Q: What does DFT-PBE give for NH$_4$Cl in F-43m?
A: The unit-cell volume is 404.6 Å³ and the number of atoms in the cell is 24.

Q: What does DFT-r2SCAN give for AlZn$_2$Ca in R-3m?
A: The unit-cell volume (hexagonal axes) is 249.6 Å³ and the number of formula units Z is 3.

Task: estimate the DFT-PBEsol result for Pt$_3$TiSi$_6$ in P3m1.
Answer: unit-cell volume 159.3 Å³, number of formula units Z 1 and volume per atom 15.93 Å³

Task: estimate the PET-MAD-S 1.6 (machine-learned potential) result for SnAu$_3$Sc$_4$ in R-3m.
Answer: unit-cell volume (hexagonal axes) 485.7 Å³, number of formula units Z 3 and volume per atom 20.24 Å³

Q: What does DFT-PBE give for Ga$_5$NiHf$_4$ in P4/m?
A: The unit-cell volume (10 atoms) is 173.9 Å³.

Q: What does GFN1-xTB (tight binding) give for SnSi$_3$Ge$_4$ in Amm2?
A: The unit-cell volume is 386.1 Å³ and the number of formula units Z is 2.

Q: What does DFT-r2SCAN give for cubic double perovskite AlSr$_2$SbO$_6$?
A: The unit-cell volume (Z = 4) is 469.2 Å³.

Task: estimate the MACE-MPA-0 (machine-learned potential) result for IrV$_2$ in Fd-3m.
Answer: unit-cell volume (24 atoms) 321.4 Å³

Task: estimate the PBE+D3(BJ) result for NbWS$_2$Se$_2$ in P3m1.
Answer: unit-cell volume (6 atoms) 115.5 Å³

Task: estimate the Tersoff (force field) result for SiGe in Cc.
Answer: unit-cell volume (32 atoms) 680.7 Å³

Task: estimate the SOGGA result for rutile SnO2 in P42/mnm.
Answer: unit-cell volume 72.91 Å³ and number of atoms in the cell 6

Task: estimate the r²SCAN+D3(BJ) result for Sr2MgMoO6 in I4/m.
Answer: unit-cell volume 243.3 Å³ and number of atoms in the cell 20